cubic Ca(100) deposited on cubic LiBr(100) | r²SCAN+rVV10 | shortest distance across the interface 3.00 Å | interface dipole Δ 0.462 eV
I-42d SiO2(100) on F-43m CdS(110) | r²SCAN+rVV10 | shortest distance across the interface 2.13 Å
cubic HoRh(110) deposited on tetragonal PbTiO3(100) | r²SCAN+rVV10 | shortest distance across the interface 2.18 Å | interface dipole Δ 0.17 eV
cubic Cu3TaTe4(110) deposited on orthorhombic NiFe2O4(100) [spinel (110)] | r²SCAN+rVV10 | shortest distance across the interface 1.93 Å